Simulation summary

CaCuCN (P4/nmm) was studied in PBEsol, where its intrinsic resistivity at 300 K equals 32 micro-ohm cm.